DFT results

NbCoSi [F-43m] / PBEsol / cell volume 172.9 Å³ / number of formula units Z 4
Ca2Fe2RuO8 [C2, no. 5] / r²SCAN / cell volume (26 atoms) 312.0 Å³
LuInSi2O7 [C2, no. 5] / PET-OMAD-S (machine-learned potential) / cell volume 272.0 Å³ / number of formula units Z 2
In3GaP3As [Amm2, no. 38] / LDA / cell volume (16 atoms) 387.2 Å³
Sc2Sn2O7 [Fd-3m] / MACE-MPA-0 (machine-learned potential) / cell volume (88 atoms) 1065 Å³
Hg6ZnCdTe8 [P1, no. 1] / PBEsol / cell volume (16 atoms) 538.8 Å³
NiAg3InBi [P3m1] / PET-OMat-S (machine-learned potential) / cell volume 118.9 Å³ / number of atoms in the cell 6
TiTaNbCo [F-43m, no. 216] / r²SCAN / cell volume (Z = 4) 244.4 Å³
Ca3CCl [Pm-3m] / r²SCAN / cell volume 130.2 Å³ / number of formula units Z 1
Se [Pbam] / PBEsol / cell volume 88.50 Å³ / number of atoms in the cell 4
Au2Al2Sn [P63/mmc] / r²SCAN / cell volume (Z = 2) 199.0 Å³ / volume per atom 19.90 Å³
CoPtAl2 [Fm-3m, no. 225] / optB88-vdW / cell volume 212.5 Å³ / number of atoms in the cell 16
C8H10Ag2N6O4S [C2/c, no. 15] / r²SCAN+rVV10 / cell volume (124 atoms) 1187 Å³
1T-TaSe2 / r²SCAN+D3(BJ) / cell volume 65.94 Å³ / number of atoms in the cell 3
GaAlN2 [P3m1, no. 156] / PET-OMat-S (machine-learned potential) / cell volume 179.0 Å³ / number of formula units Z 4
Ru2Pd2Be3 [I4/mmm, no. 139] / r²SCAN / cell volume 158.5 Å³ / number of atoms in the cell 14 / volume per atom 11.32 Å³
BaB4O7 [Pnma] / r²SCAN / cell volume (Z = 4) 426.7 Å³ / volume per atom 8.890 Å³
double perovskite Ba2YMoO6 / r²SCAN / cell volume 592.4 Å³ / number of formula units Z 4
Nb3Ga [Pm-3m, no. 221] / PBEsol / cell volume (4 atoms) 66.84 Å³
Nb / PBEsol / cell volume 34.96 Å³ / number of atoms in the cell 2 / volume per atom 17.48 Å³
Ir4Ru [I4/m] / PBEsol / cell volume (10 atoms) 139.2 Å³
SrAgIrGe2 [I-4m2, no. 119] / HSE06 / cell volume (Z = 2) 201.3 Å³
C4H2KN5O6 [P21/c, no. 14] / r²SCAN+rVV10 / cell volume 803.5 Å³ / number of formula units Z 4
KZn4Bi3 [P4/mmm, no. 123] / PBEsol / cell volume 218.0 Å³ / number of formula units Z 1
La2Ge2Br [I41/amd] / r²SCAN / cell volume (Z = 4) 582.6 Å³ / volume per atom 29.13 Å³
Cd3ZnSe2Te2 [P3m1, no. 156] / SevenNet-0 (machine-learned potential) / cell volume (8 atoms) 250.6 Å³
cubic GeTe [Fm-3m, no. 225] / r²SCAN / cell volume 212.8 Å³ / number of formula units Z 4
FeCuP [P4/nmm, no. 129] / r²SCAN / cell volume (6 atoms) 72.18 Å³ / volume per atom 12.03 Å³
Ba2AuO2F [R-3m, no. 166] / HSE06 / cell volume (hexagonal axes, 18 atoms) 409.2 Å³ / volume per atom 22.74 Å³
Heusler Ni2VGa / MACE-MPA-0 (a learned potential that was trained on PBE), at its own relaxed structure and not DFT's / cell volume (16 atoms) 195.7 Å³
Fe4OF7 [Cc, no. 9] / r²SCAN+U / cell volume (48 atoms) 573.1 Å³ / volume per atom 11.94 Å³
Y2PtAu [Fm-3m, no. 225] / PBE / cell volume (Z = 4) 358.2 Å³ / volume per atom 22.39 Å³